| Compound | Symmetry | observed | Theory | Result |
|---|---|---|---|---|
| MgIrSb | F-43m | - | r2SCAN | magnetic moment per atom 0.00 Bohr magnetons per atom |
| TlOBr | R$\bar{3}$m | - | DD-r2SCANH with spin-orbit coupling | calculated VBM–CBM gap 1.39 eV |
| SiS$_{2}$ | P4$_{1}$2$_{1}$2 | - | PBEsol | calculated smallest direct gap 2.800 eV |
| 400-nm-thick C-containing Ga$_{21}$In$_{15}$N$_{36}$ with a background doping of 1 × 10¹⁷ cm⁻³ | - | - | VASP (PBE+U) | trap energy E$_{T}$ − E$_{V}$ 0.6839 eV; voltage at open circuit 1.50 V |
| Mn4As2Te | R-3m | - | r2SCAN+rVV10 | E$_{form}$ -0.44 eV/atom |
| BaCd$_{2}$As$_{2}$ | Pnma | - | PBE | density 6.07 g/cm3; energy relative to the most stable decomposition products 38 meV/atom; cohesion energy 2.48 eV/atom; DOS at E$_{F}$ 0.003 per eV per atom |
| BaCN$_{2}$ | C2/m | BaCN2 (phase not stated): formation enthalpy = -63.6 kcal/mol (298 K) | r2SCAN+rVV10 | E$_{form}$ -0.95 eV/atom |
| half-Heusler LaPtBi | F-43m | - | PBE | density 10.64 g/cm3; energy relative to the most stable decomposition products -75 meV/atom; cohesion energy 5.14 eV/atom; DOS at E$_{F}$ 0.01 per eV per atom |